Computed values

Y5Mg5Fe4Al12Si6 (P4/mmm) | r²SCAN | E above hull: 126 meV per atom | cohesive energy: 4.04 eV/atom | N(EF): 0.33 per eV per atom | unrenormalized Sommerfeld coefficient γ0: 25.0 mJ/(mol K²) | volumetric mass density: 3.79 g cm⁻³
MnNi15Al4 (P4/mmm) | r²SCAN | E above hull: 5 meV per atom | cohesive energy: 4.74 eV/atom | N(EF): 0.52 per eV per atom | unrenormalized Sommerfeld coefficient γ0: 24.6 mJ/(mol K²) | volumetric mass density: 7.87 g cm⁻³
FeRh6Ga (C2/m) | r²SCAN | E above hull: 55 meV per atom | cohesive energy: 5.24 eV/atom | N(EF): 0.73 per eV per atom | unrenormalized Sommerfeld coefficient γ0: 13.68 mJ/(mol K²) | volumetric mass density: 11.33 g cm⁻³
SrCoNi2 (R-3m) | r²SCAN | E above hull: 50 meV per atom | cohesive energy: 3.95 eV/atom | N(EF): 0.99 per eV per atom | unrenormalized Sommerfeld coefficient γ0: 9.28 mJ/(mol K²) | volumetric mass density: 5.90 g cm⁻³
Sc5AgAl4 (P4/mmm) | r²SCAN | E above hull: 9 meV per atom | cohesive energy: 4.17 eV/atom | N(EF): 0.62 per eV per atom | unrenormalized Sommerfeld coefficient γ0: 14.5 mJ/(mol K²) | volumetric mass density: 3.78 g cm⁻³
CaIrZnAl (C2/m) | r²SCAN | E above hull: 72 meV per atom | cohesive energy: 4.16 eV/atom | N(EF): 0.50 per eV per atom | unrenormalized Sommerfeld coefficient γ0: 4.68 mJ/(mol K²) | volumetric mass density: 6.87 g cm⁻³ | ΔEf with SOC: -0.575 eV/atom
KSrPd4 (F-43m) | r²SCAN | E above hull: 0.0 meV per atom | cohesive energy: 3.58 eV/atom | N(EF): 0.46 per eV per atom | unrenormalized Sommerfeld coefficient γ0: 6.48 mJ/(mol K²) | volumetric mass density: 7.66 g cm⁻³
Ca2Zn6In (P-3m1) | r²SCAN | E above hull: 56 meV per atom | cohesive energy: 1.99 eV/atom | N(EF): 0.32 per eV per atom | unrenormalized Sommerfeld coefficient γ0: 6.75 mJ/(mol K²) | volumetric mass density: 5.60 g cm⁻³
HfZn2Ga2 (Cmcm) | r²SCAN | E above hull: 38 meV per atom | cohesive energy: 3.30 eV/atom | N(EF): 0.28 per eV per atom | unrenormalized Sommerfeld coefficient γ0: 3.30 mJ/(mol K²) | volumetric mass density: 9.30 g cm⁻³ | ΔEf with SOC: -0.299 eV/atom
MgBe13 (Fm-3c) | r²SCAN | E above hull: 0.0 meV per atom | cohesive energy: 3.65 eV/atom | N(EF): 0.10 per eV per atom | unrenormalized Sommerfeld coefficient γ0: 3.4 mJ/(mol K²) | volumetric mass density: 1.83 g cm⁻³ [observed: density = 1.788 g/cm³ (X-ray density)]
La2Cu3Ga4Ge (P-4m2) | r²SCAN | E above hull: 64 meV per atom | cohesive energy: 4.00 eV/atom | N(EF): 0.36 per eV per atom | unrenormalized Sommerfeld coefficient γ0: 8.5 mJ/(mol K²) | volumetric mass density: 7.29 g cm⁻³
Pd2Pt5Ag (Pbam) | r²SCAN | E above hull: 33 meV per atom | cohesive energy: 4.95 eV/atom | N(EF): 1.50 per eV per atom | unrenormalized Sommerfeld coefficient γ0: 28.24 mJ/(mol K²) | volumetric mass density: 17.5 g cm⁻³ | ΔEf with SOC: -0.015 eV/atom
Ca3Ag8Ga3 (Immm) | r²SCAN | E above hull: 85 meV per atom | cohesive energy: 2.91 eV/atom | N(EF): 0.45 per eV per atom | unrenormalized Sommerfeld coefficient γ0: 15.0 mJ/(mol K²) | volumetric mass density: 6.79 g cm⁻³
Sc3CoAl3Sn2 (P-62m) | r²SCAN | E above hull: 39 meV per atom | cohesive energy: 4.38 eV/atom | N(EF): 0.32 per eV per atom | unrenormalized Sommerfeld coefficient γ0: 6.84 mJ/(mol K²) | volumetric mass density: 4.98 g cm⁻³ | ΔEf with SOC: -0.591 eV/atom
Y3Ni4Cu2 (C2/m) | r²SCAN | E above hull: 15 meV per atom | cohesive energy: 4.62 eV/atom | N(EF): 0.57 per eV per atom | unrenormalized Sommerfeld coefficient γ0: 12.06 mJ/(mol K²) | volumetric mass density: 6.85 g cm⁻³
Ta2Ni9Zn (P4/mmm) | r²SCAN | E above hull: 8 meV per atom | cohesive energy: 5.22 eV/atom | N(EF): 0.10 per eV per atom | unrenormalized Sommerfeld coefficient γ0: 3.0 mJ/(mol K²) | volumetric mass density: 11.34 g cm⁻³ | ΔEf with SOC: -0.289 eV/atom
Ti4Ru7Sb6 (Im-3m) | r²SCAN | E above hull: 294 meV per atom | cohesive energy: 4.88 eV/atom | N(EF): 0.62 per eV per atom | unrenormalized Sommerfeld coefficient γ0: 24.8 mJ/(mol K²) | volumetric mass density: 9.22 g cm⁻³ | ΔEf with SOC: -0.284 eV/atom
Ca5AuZn4 (P4/mmm) | r²SCAN | E above hull: 50 meV per atom | cohesive energy: 2.32 eV/atom | N(EF): 0.63 per eV per atom | unrenormalized Sommerfeld coefficient γ0: 14.8 mJ/(mol K²) | volumetric mass density: 4.52 g cm⁻³ | ΔEf with SOC: -0.347 eV/atom
Ca2PtB10 (Pbam) | r²SCAN | E above hull: 24 meV per atom | cohesive energy: 6.02 eV/atom | N(EF): 0.04 per eV per atom | unrenormalized Sommerfeld coefficient γ0: 1.3 mJ/(mol K²) | volumetric mass density: 4.65 g cm⁻³ | ΔEf with SOC: -0.504 eV/atom
Ni12PtSb3 (P4/mmm) | r²SCAN | E above hull: 55 meV per atom | cohesive energy: 4.40 eV/atom | N(EF): 0.86 per eV per atom | unrenormalized Sommerfeld coefficient γ0: 32.3 mJ/(mol K²) | volumetric mass density: 10.59 g cm⁻³ | ΔEf with SOC: -0.074 eV/atom
Rb2UTe3O12 (R-3m) | r²SCAN | E above hull: 17 meV per atom | cohesive energy: 4.42 eV/atom | N(EF): 0.09 per eV per atom | unrenormalized Sommerfeld coefficient γ0: 3.8 mJ/(mol K²) | volumetric mass density: 5.55 g cm⁻³ | ΔEf with SOC: -1.758 eV/atom
La8IrPt5 (I-4) | r²SCAN | E above hull: 6 meV per atom | cohesive energy: 5.85 eV/atom | N(EF): 1.04 per eV per atom | unrenormalized Sommerfeld coefficient γ0: 34.4 mJ/(mol K²) | volumetric mass density: 9.95 g cm⁻³ | ΔEf with SOC: -1.037 eV/atom
Eu2CdZnGe2 (P3m1) | r²SCAN | E above hull: 40 meV per atom | cohesive energy: 3.04 eV/atom | N(EF): 0.20 per eV per atom | unrenormalized Sommerfeld coefficient γ0: 2.82 mJ/(mol K²) | volumetric mass density: 7.34 g cm⁻³
Y2Mn2Zn15 (R-3m) | r²SCAN | E above hull: 12 meV per atom | cohesive energy: 2.20 eV/atom | N(EF): 0.34 per eV per atom | unrenormalized Sommerfeld coefficient γ0: 15.2 mJ/(mol K²) | volumetric mass density: 7.11 g cm⁻³
Au8Al2Si (Immm) | r²SCAN | E above hull: 67 meV per atom | cohesive energy: 3.69 eV/atom | N(EF): 0.27 per eV per atom | unrenormalized Sommerfeld coefficient γ0: 7.2 mJ/(mol K²) | volumetric mass density: 14.52 g cm⁻³ | ΔEf with SOC: -0.140 eV/atom
Y2Ti4Al3N3 (C2/c) | r²SCAN | E above hull: 0.0 meV per atom | cohesive energy: 5.63 eV/atom | N(EF): 0.50 per eV per atom | unrenormalized Sommerfeld coefficient γ0: 14.0 mJ/(mol K²) | volumetric mass density: 4.59 g cm⁻³
CaAu2Sn (Fm-3m) | r²SCAN | E above hull: 52 meV per atom | cohesive energy: 3.63 eV/atom | N(EF): 0.34 per eV per atom | unrenormalized Sommerfeld coefficient γ0: 3.20 mJ/(mol K²) | volumetric mass density: 10.63 g cm⁻³ | ΔEf with SOC: -0.572 eV/atom
Y5Rh6In (Immm) | r²SCAN | E above hull: 13 meV per atom | cohesive energy: 5.48 eV/atom | N(EF): 0.39 per eV per atom | unrenormalized Sommerfeld coefficient γ0: 11.0 mJ/(mol K²) | volumetric mass density: 8.46 g cm⁻³
Pd4SnSb3 (Imm2) | r²SCAN | E above hull: 0.0 meV per atom | cohesive energy: 3.87 eV/atom | N(EF): 0.36 per eV per atom | unrenormalized Sommerfeld coefficient γ0: 6.88 mJ/(mol K²) | volumetric mass density: 9.24 g cm⁻³ | ΔEf with SOC: -0.446 eV/atom
ScRuRhSi (F-43m) | r²SCAN | E above hull: 0.0 meV per atom | cohesive energy: 6.05 eV/atom | N(EF): 0.08 per eV per atom | unrenormalized Sommerfeld coefficient γ0: 0.72 mJ/(mol K²) | volumetric mass density: 8.19 g cm⁻³
In3Cr2Cl7 (C2/m) | r2SCAN+U+rVV10 | E above hull: 24 meV per atom | N(EF): 0.07 per eV per atom | unrenormalized Sommerfeld coefficient γ0: 2.0 mJ/(mol K²) | volumetric mass density: 3.85 g cm⁻³
Ni5CuAl6 (Cmmm) | r²SCAN | E above hull: 6 meV per atom | cohesive energy: 4.67 eV/atom | N(EF): 0.33 per eV per atom | unrenormalized Sommerfeld coefficient γ0: 9.4 mJ/(mol K²) | volumetric mass density: 6.03 g cm⁻³